DFT results

## BaMn2Sn2 in I4/mmm
DFT (r2SCAN) results
N(EF): 0.14 per eV per atom